When Na2NiV2O4F6·2H2O [P21/c] is calculated with r2SCAN+U, the elastic constant (C46) is -3.3 GPa.

When triclinic C21H44LiN3Si2 [P1] is calculated with r2SCAN+rVV10, the elastic constant (C11) is 13.6 GPa, the elastic constant (C12) is 7.5 GPa, the elastic constant (C13) is 5.4 GPa, the elastic constant (C22) is 18.0 GPa, the elastic constant (C23) is 3.9 GPa and the elastic constant (C33) is 17.5 GPa.

We ran DFT-r2SCAN on rhombohedral Bi2ZnZrO6 (bismuth zinc zirconium oxide) [R3] (remark: elastically unstable) and found that its elastic constant (C15) is 0.9 GPa.

When trigonal La3Al2RhO9 (lanthanum aluminum rhodium oxide) [P-3m1] is calculated with DFT-r2SCAN, the elastic constant (C11) is 332 GPa, the elastic constant (C12) is 149 GPa, the elastic constant (C13) is 138 GPa, the elastic constant (C33) is 343 GPa, the elastic constant (C44) is 119 GPa and the elastic constant (C14) is -4.9 GPa.

We ran r2SCAN+rVV10 on triclinic C12H30N4O4 [P-1] and found that its elastic constant (C45) is -4.0 GPa, its elastic constant (C46) is -5.2 GPa and its elastic constant (C56) is 4.3 GPa.

When ZrTiO4 [I41/a] is calculated with DFT-r2SCAN (remark: elastically unstable), the elastic constant (C11) is 393 GPa, the elastic constant (C12) is 174 GPa, the elastic constant (C13) is 115 GPa, the elastic constant (C33) is 305 GPa, the elastic constant (C44) is 32.1 GPa and the elastic constant (C66) is -52.5 GPa.

We ran DFT-r2SCAN on triclinic Dy2Te4SO14 [P-1] and found that its elastic constant (C44) is 32.7 GPa, its elastic constant (C55) is 23.5 GPa, its elastic constant (C66) is 20.8 GPa, its elastic constant (C14) is 0.5 GPa, its elastic constant (C15) is 4.0 GPa and its elastic constant (C16) is 3.3 GPa.

When hexagonal Sc3Cu4Si2 (scandium copper silicide) [P-62m] is calculated with DFT-r2SCAN, the elastic constant (C11) is 189 GPa, the elastic constant (C12) is 65.2 GPa, the elastic constant (C13) is 92.0 GPa, the elastic constant (C33) is 188 GPa and the elastic constant (C44) is 88.9 GPa.

We ran DFT-r2SCAN on monoclinic La-Au-Sn compound La3Au4Sn2 [C2/m] and found that its elastic constant (C46) is -3.6 GPa.

When hexagonal Pr-Pt compound PrPt5 [P6/mmm] is calculated with DFT-r2SCAN, the elastic constant (C11) is 293 GPa, the elastic constant (C12) is 148 GPa, the elastic constant (C13) is 138 GPa, the elastic constant (C33) is 365 GPa and the elastic constant (C44) is 73.9 GPa.

We ran r2SCAN+rVV10 on monoclinic C8H4Br2O2 [C2/c] and found that its elastic constant (C44) is 2.6 GPa, its elastic constant (C55) is 11.4 GPa, its elastic constant (C66) is 5.6 GPa, its elastic constant (C15) is -2.7 GPa, its elastic constant (C25) is -1.5 GPa and its elastic constant (C35) is 1.3 GPa.

When monoclinic Ba2AsF7 [C2/c] is calculated with DFT-r2SCAN, the elastic constant (C46) is 2.8 GPa.

When La3Ir2Sn4 [C2/m] is calculated with DFT-r2SCAN, the elastic constant (C44) is 32.4 GPa, the elastic constant (C55) is 25.6 GPa, the elastic constant (C66) is 58.0 GPa, the elastic constant (C15) is 4.1 GPa, the elastic constant (C25) is 4.9 GPa and the elastic constant (C35) is -18.9 GPa.

When tetragonal La-Cu-In compound La5CuIn4 [P4/mmm] is calculated with DFT-r2SCAN, the elastic constant (C11) is 66.2 GPa, the elastic constant (C12) is 33.5 GPa, the elastic constant (C13) is 45.0 GPa, the elastic constant (C33) is 67.8 GPa, the elastic constant (C44) is 33.9 GPa and the elastic constant (C66) is 34.6 GPa.

When monoclinic Y-Au-Ga compound Y3Au4Ga7 [C2/m] is calculated with DFT-r2SCAN, the elastic constant (C44) is 48.5 GPa, the elastic constant (C55) is 47.1 GPa, the elastic constant (C66) is 45.6 GPa, the elastic constant (C15) is 0.5 GPa, the elastic constant (C25) is -16.9 GPa and the elastic constant (C35) is 10.4 GPa.

We ran r2SCAN+rVV10 on cubic Tb-Bi compound Tb4Bi3 [I-43d] and found that its elastic constant (C11) is 124 GPa, its elastic constant (C12) is 34.8 GPa and its elastic constant (C44) is 26.3 GPa.

When trigonal Mn6C2N [P-31m] is calculated with DFT-r2SCAN, the elastic constant (C11) is 299 GPa, the elastic constant (C12) is 122 GPa, the elastic constant (C13) is 104 GPa, the elastic constant (C33) is 323 GPa, the elastic constant (C44) is 94.7 GPa and the elastic constant (C15) is 7.5 GPa.

When monoclinic Y2Nb2C3 (yttrium niobium carbide) [C2/m] is calculated with DFT-r2SCAN, the elastic constant (C46) is 6.7 GPa.

When trigonal Y-Pd-In-Sn compound Y2Pd4InSn [P-3m1] is calculated with DFT-r2SCAN, the elastic constant (C11) is 177 GPa, the elastic constant (C12) is 96.3 GPa, the elastic constant (C13) is 79.2 GPa, the elastic constant (C33) is 152 GPa, the elastic constant (C44) is 35.4 GPa and the elastic constant (C14) is -0.4 GPa.

When orthorhombic Ba-In compound Ba5In2 [Ibam] is calculated with DFT-r2SCAN, the elastic constant (C44) is 11.9 GPa, the elastic constant (C55) is 10.5 GPa and the elastic constant (C66) is 10.0 GPa.

When Au2CuSn [R3m] is calculated with DFT-r2SCAN, the elastic constant (C11) is 124 GPa, the elastic constant (C12) is 93.5 GPa, the elastic constant (C13) is 87.0 GPa, the elastic constant (C33) is 124 GPa, the elastic constant (C44) is 7.2 GPa and the elastic constant (C14) is -9.0 GPa.

We ran r2SCAN+rVV10 on monoclinic ordered Mg0.5Cd0.5Te [Pm] and found that its elastic constant (C46) is -2.4 GPa.

When monoclinic Ba-Mg-Zn compound Ba3Mg2Zn4 [C2/m] is calculated with DFT-r2SCAN, the elastic constant (C11) is 46.8 GPa, the elastic constant (C12) is 10.5 GPa, the elastic constant (C13) is 19.6 GPa, the elastic constant (C22) is 59.7 GPa, the elastic constant (C23) is 15.4 GPa and the elastic constant (C33) is 38.4 GPa.

We ran DFT-r2SCAN on monoclinic RbZn(SO4)Cl [P21/c] and found that its elastic constant (C46) is -4.9 GPa.

When triclinic KTiCl3 (potassium titanium chloride) [P1] is calculated with r2SCAN+U+rVV10, the elastic constant (C44) is 7.4 GPa, the elastic constant (C55) is 8.6 GPa, the elastic constant (C66) is 9.0 GPa, the elastic constant (C14) is -0.1 GPa, the elastic constant (C15) is -0.1 GPa and the elastic constant (C16) is 0.0 GPa.

When monoclinic CaZn4Ge2 (calcium zinc germanide) [P2/m] is calculated with DFT-r2SCAN, the elastic constant (C44) is 18.3 GPa, the elastic constant (C55) is 16.9 GPa, the elastic constant (C66) is 22.2 GPa, the elastic constant (C15) is -1.0 GPa, the elastic constant (C25) is -0.2 GPa and the elastic constant (C35) is 0.2 GPa.

When monoclinic Na2LiAlF6 (sodium lithium aluminum fluoride) [P21/c] is calculated with DFT-r2SCAN, the elastic constant (C44) is 49.1 GPa, the elastic constant (C55) is 42.8 GPa, the elastic constant (C66) is 27.4 GPa, the elastic constant (C15) is 1.9 GPa, the elastic constant (C25) is -0.5 GPa and the elastic constant (C35) is 1.6 GPa.

We ran DFT-r2SCAN on ZnTiSb2O6 [P1] and found that its elastic constant (C45) is 5.3 GPa, its elastic constant (C46) is -7.5 GPa and its elastic constant (C56) is -0.6 GPa.

We ran r2SCAN+U+rVV10 on monoclinic KV2Br6 (potassium vanadium bromide) [C2/m] and found that its elastic constant (C44) is 9.5 GPa, its elastic constant (C55) is 10.1 GPa, its elastic constant (C66) is 13.7 GPa, its elastic constant (C15) is 5.3 GPa, its elastic constant (C25) is -4.5 GPa and its elastic constant (C35) is -0.5 GPa.

We ran DFT-r2SCAN on tetragonal Nb-Mo-Cr compound Nb4Mo3Cr [P4/mmm] and found that its elastic constant (C11) is 355 GPa, its elastic constant (C12) is 115 GPa, its elastic constant (C13) is 124 GPa, its elastic constant (C33) is 353 GPa, its elastic constant (C44) is 47.2 GPa and its elastic constant (C66) is 53.6 GPa.

When trigonal SrMnAsO6 [P312] is calculated with r2SCAN+U, the elastic constant (C11) is 228 GPa, the elastic constant (C12) is 129 GPa, the elastic constant (C13) is 60.8 GPa, the elastic constant (C33) is 139 GPa, the elastic constant (C44) is 44.1 GPa and the elastic constant (C15) is 24.7 GPa.

We ran r2SCAN+rVV10 on monoclinic Cs4Ge(P2S6)2 [C2/c] and found that its elastic constant (C46) is 3.0 GPa.